Calculations on cubic RhScYZn (F-43m) with r²SCAN yield an energy above the ground-state hull of 105 meV per atom, a cohesive energy of 4.39 eV atom⁻¹, a total density of states (TDOS) at EF of 0.59 per eV per atom, a Sommerfeld parameter γ from the bare DOS at EF of 5.52 mJ/(mol K²) and a mass per unit volume of 6.49 g/cc.
Calculations on monoclinic AsSc4Se2Si (P2/m) with r²SCAN yield an energy above the ground-state hull of 8 meV per atom, a cohesive energy of 5.15 eV atom⁻¹, a total density of states (TDOS) at EF of 0.25 per eV per atom, a Sommerfeld parameter γ from the bare DOS at EF of 4.72 mJ/(mol K²) and a mass per unit volume of 4.45 g/cc.
With PBEsol+DMFT, we obtain for trigonal Al3Ni2Pt (P3m1) an electronic specific-heat coefficient γ of 8.040 mJ/(mol K²).
With r²SCAN, we obtain for hexagonal AsCrNi (P-62m) an energy above the ground-state hull of 0.0 meV per atom, a cohesive energy of 4.01 eV atom⁻¹, a total density of states (TDOS) at EF of 0.26 per eV per atom, a Sommerfeld parameter γ from the bare DOS at EF of 1.83 mJ/(mol K²) and a mass per unit volume of 7.62 g/cc.
With r²SCAN, we obtain for orthorhombic AlCa6Mg5 (Immm) an energy above the ground-state hull of 32 meV per atom, a cohesive energy of 2.16 eV atom⁻¹, a total density of states (TDOS) at EF of 0.67 per eV per atom, a Sommerfeld parameter γ from the bare DOS at EF of 19.0 mJ/(mol K²) and a mass per unit volume of 1.78 g/cc.
With r²SCAN, we obtain for half-Heusler CoSnV a vibrational contribution to the entropy at 50 K of 6.0 J/(mol K), a vibrational contribution to the entropy at 100 K of 23.4 J/(mol K), a vibrational contribution to the entropy at 200 K of 58.8 J/(mol K), a vibrational contribution to the entropy at 298 K of 84.6 J/(mol K), a vibrational contribution to the entropy at 600 K of 134.4 J/(mol K) and a vibrational contribution to the entropy at 1000 K of 172.2 J/(mol K).
With r²SCAN, we obtain for orthorhombic Ag3La2Ni (Pmm2) an energy above the ground-state hull of 58 meV per atom, a cohesive energy of 3.76 eV atom⁻¹, a total density of states (TDOS) at EF of 0.75 per eV per atom, a Sommerfeld parameter γ from the bare DOS at EF of 10.68 mJ/(mol K²) and a mass per unit volume of 7.74 g/cc.
Calculations on trigonal CHfScSn (P-3m1) with r²SCAN yield an energy above the ground-state hull of 75 meV per atom, a cohesive energy of 6.13 eV atom⁻¹, a total density of states (TDOS) at EF of 0.42 per eV per atom, a Sommerfeld parameter γ from the bare DOS at EF of 3.92 mJ/(mol K²), a mass per unit volume of 8.28 g/cc and a formation energy with SOC of -0.817 eV atom⁻¹.
Calculations on tetragonal CoIn5Y (P4/mmm) with PBEsol+DMFT yield an electronic specific-heat coefficient γ of 6.566 mJ/(mol K²).
With r2SCAN+rVV10, harmonic, we obtain for rhombohedral B2CS2Si (R3m) a first phonon band gap edge ratio from r2SCAN (upper/lower, 1 when there is no gap) of 1.04, an E_ZPE (r2SCAN) of 99.1 meV per atom and a vibrational entropy S_vib at 298 K (r2SCAN) of 64.8 J/(mol K).
With r²SCAN, we obtain for orthorhombic CaP2Pd4 (Cmmm) an energy above the ground-state hull of 31 meV per atom, a cohesive energy of 4.40 eV atom⁻¹, a total density of states (TDOS) at EF of 0.36 per eV per atom, a Sommerfeld parameter γ from the bare DOS at EF of 5.88 mJ/(mol K²) and a mass per unit volume of 7.82 g/cc.
Calculations on BaPd2P4 (I4/mmm) with r²SCAN yield an energy above the ground-state hull of 21 meV per atom, a cohesive energy of 4.16 eV atom⁻¹, a total density of states (TDOS) at EF of 0.24 per eV per atom, a Sommerfeld parameter γ from the bare DOS at EF of 3.92 mJ/(mol K²) and a mass per unit volume of 5.64 g/cc.
With r²SCAN, we obtain for monoclinic Ag5In3 (C2/c) an energy above the ground-state hull of 22 meV per atom, a cohesive energy of 2.73 eV atom⁻¹, a total density of states (TDOS) at EF of 0.29 per eV per atom, a Sommerfeld parameter γ from the bare DOS at EF of 5.60 mJ/(mol K²) and a mass per unit volume of 9.51 g/cc.
Calculations on hexagonal Ba3O26Si4Ta6 (P-62m) with r²SCAN yield a vibrational contribution to the entropy at 50 K of 62 J/(mol K), a vibrational contribution to the entropy at 100 K of 211 J/(mol K), a vibrational contribution to the entropy at 200 K of 515 J/(mol K), a vibrational contribution to the entropy at 298 K of 768 J/(mol K), a vibrational contribution to the entropy at 600 K of 1326 J/(mol K) and a vibrational contribution to the entropy at 1000 K of 1790 J/(mol K).
With GGA-PBEsol, we obtain for tetragonal BeP2Sn (I-42d) a lowest Γ-point phonon frequency excluding acoustic modes (imaginary reported as negative) of 98.15 1/cm, a mean coefficient of linear thermal expansion at T = 300 K of 4.452 ppm/°C, a heat-capacity-weighted average of the mode Grüneisen parameters at 300 K of 0.602, an isobaric heat capacity at 300 K of 81.68 J/(mol K) and an entropy at 298.15 K of 92.40 J/(mol K).
Calculations on rhombohedral Al6Ba6O18SrYb2 (R-3m) with r2SCAN, harmonic, at constant volume yield a lattice specific heat at 298 K in the harmonic approximation (r2SCAN) of 644 J/(mol K).
With r2SCAN, harmonic, we obtain for tetragonal O32PtTi15 (P-4m2) a first phonon band gap edge ratio from r2SCAN (upper/lower, 1 when there is no gap) of 1, an E_ZPE (r2SCAN) of 72.1 meV per atom and a vibrational entropy S_vib at 298 K (r2SCAN) of 816 J/(mol K).
Calculations on M'-fergusonite erbium tantalate (ErTaO4) with r²SCAN yield a vibrational contribution to the entropy at 50 K of 8.4 J/(mol K), a vibrational contribution to the entropy at 100 K of 31.2 J/(mol K), a vibrational contribution to the entropy at 200 K of 79.2 J/(mol K), a vibrational contribution to the entropy at 298 K of 120.0 J/(mol K), a vibrational contribution to the entropy at 600 K of 209.4 J/(mol K) and a vibrational contribution to the entropy at 1000 K of 282.0 J/(mol K).
With r²SCAN, we obtain for V6CS2 (C2/m) an energy above the ground-state hull of 94 meV per atom, a cohesive energy of 5.30 eV atom⁻¹, a total density of states (TDOS) at EF of 0.64 per eV per atom, a Sommerfeld parameter γ from the bare DOS at EF of 13.50 mJ/(mol K²) and a mass per unit volume of 5.96 g/cc.
Calculations on orthorhombic Al3Ge2Ni5 (Cmcm) with r²SCAN yield an energy above the ground-state hull of 39 meV per atom, a cohesive energy of 4.65 eV atom⁻¹, a total density of states (TDOS) at EF of 0.34 per eV per atom, a Sommerfeld parameter γ from the bare DOS at EF of 8.1 mJ/(mol K²) and a mass per unit volume of 6.81 g/cc.
Calculations on PdSn with Ni on 6 of 12 Pd sites with r²SCAN yield a volume change on formation from the elements of -9.85 %, a formation energy (E_form) of -0.377 eV/atom and a reaction energy for formation from competing phases of 0.047 eV/atom.
Calculations on Au4InSb (P2/c) with r²SCAN yield an energy above the ground-state hull of 60 meV per atom, a cohesive energy of 3.16 eV atom⁻¹, a total density of states (TDOS) at EF of 0.34 per eV per atom, a Sommerfeld parameter γ from the bare DOS at EF of 4.86 mJ/(mol K²), a mass per unit volume of 13.24 g/cc and a formation energy with SOC of -0.048 eV atom⁻¹.
With r2SCAN+DMFT at 600 K with a fixed double counting, we obtain for orthorhombic GaGe3Ni2 (C2221) a magnetic-ion contribution to the states at the poorer edge of the DMFT gap (0 if there is no gap or a wide band sets it) of 0.00 % and an electronic heat capacity coefficient by DMFT of 3.510 mJ/(mol K²).
With a learned potential, harmonic, on a structure that the potential relaxed and DFT didn't, we obtain for monoclinic GeReS3 (P21/c) (element: Ge) an ω_upper/ω_lower of the lowest phonon gap (MLIP, 1 if none) of 1.06, a ZPE (MLIP) of 46.0 meV per atom, a harmonic lattice entropy at 298 K from ML force field phonons of 131.0 J/(mol K), a germanium phonon band centre from a machine-learned interatomic potential of 148 1/cm and a single-axis rms vibrational amplitude of germanium at 298 K with a machine learning interatomic potential of 0.118 Å.